Calculated properties

| compound | space group | functional | result |
|---|---|---|---|
| Nb4InC2Bi | P-6m2 | DFT-r2SCAN | width of hyperbolic range 0.00 eV; mean interband ε2 from 800 to 2500 nm 40 |
| NbRh–Ge (111) interface | - | DFT-r2SCAN | interface energy 0.13 J/m² |